Simulation summary

## Sc4RhBi (P2_1/m)
DFT-r2SCAN results
electric field gradient Vzz at Rh: -6.77 ×10²¹ V/m²
Rh quadrupolar asymmetry parameter ηQ: 0.81
electric field gradient Vzz at Bi: 35.1 ×10²¹ V/m²
Bi quadrupolar asymmetry parameter ηQ: 0.14
modulus of the bismuth nuclear quadrupole coupling e²Qq/h: 358 MHz
highest zero-field quadrupole resonance frequency of the Bi nuclei: 59.5 MHz

## Sr2RhRuO8 (P1)
DFT-r2SCAN results
electric field gradient Vzz at Rh: -6.37 ×10²¹ V/m²
Rh quadrupolar asymmetry parameter ηQ: 0.61
electric field gradient Vzz at Ru: 7.37 ×10²¹ V/m²
Ru quadrupolar asymmetry parameter ηQ: 0.13
modulus of the ruthenium nuclear quadrupole coupling e²Qq/h: 82.0 MHz
highest zero-field quadrupole resonance frequency of the Ru nuclei: 24.5 MHz

## AgCrSnS4 (Imma)
DFT-r2SCAN results
electric field gradient Vzz at Ag: -3.26 ×10²¹ V/m²
Ag quadrupolar asymmetry parameter ηQ: 0.89
electric field gradient Vzz at Cr: -0.75 ×10²¹ V/m²
Cr quadrupolar asymmetry parameter ηQ: 0.01
modulus of the chromium nuclear quadrupole coupling e²Qq/h: 2.72 MHz
highest zero-field quadrupole resonance frequency of the Cr nuclei: 1.36 MHz

## CaLaRh (P3m1)
r2SCAN+rVV10 results
electric field gradient Vzz at Ca: 0.11 ×10²¹ V/m²
Ca quadrupolar asymmetry parameter ηQ: 0.00
modulus of the calcium nuclear quadrupole coupling e²Qq/h: 0.112 MHz
highest zero-field quadrupole resonance frequency of the Ca nuclei: 0.024 MHz
electric field gradient Vzz at La: -0.38 ×10²¹ V/m²
La quadrupolar asymmetry parameter ηQ: 0.00

## SrAu11Ga (C2/m)
DFT-r2SCAN results
electric field gradient Vzz at Sr: -0.77 ×10²¹ V/m²
Sr quadrupolar asymmetry parameter ηQ: 0.46
modulus of the strontium nuclear quadrupole coupling e²Qq/h: 5.71 MHz
highest zero-field quadrupole resonance frequency of the Sr nuclei: 0.935 MHz
electric field gradient Vzz at Ga: -10.1 ×10²¹ V/m²
Ga quadrupolar asymmetry parameter ηQ: 0.21

## BaCe2NpN5 (Immm)
DFT-r2SCAN results
electric field gradient Vzz at Ba: 12.6 ×10²¹ V/m²
Ba quadrupolar asymmetry parameter ηQ: 0.28
modulus of the barium nuclear quadrupole coupling e²Qq/h: 71.9 MHz
highest zero-field quadrupole resonance frequency of the Ba nuclei: 36.4 MHz

## MnTeS (P3m1)
r2SCAN+rVV10 results
electric field gradient Vzz at Mn: 0.94 ×10²¹ V/m²
Mn quadrupolar asymmetry parameter ηQ: 0.00
modulus of the manganese nuclear quadrupole coupling e²Qq/h: 7.53 MHz
highest zero-field quadrupole resonance frequency of the Mn nuclei: 2.26 MHz
electric field gradient Vzz at Te: -7.12 ×10²¹ V/m²
Te quadrupolar asymmetry parameter ηQ: 0.00

## TlNiAlF6 (P312)
r2SCAN+U results
electric field gradient Vzz at Al: 0.20 ×10²¹ V/m²
Al quadrupolar asymmetry parameter ηQ: 0.00
modulus of the aluminum nuclear quadrupole coupling e²Qq/h: 0.726 MHz
highest zero-field quadrupole resonance frequency of the Al nuclei: 0.218 MHz
electric field gradient Vzz at F: -6.47 ×10²¹ V/m²
F quadrupolar asymmetry parameter ηQ: 0.75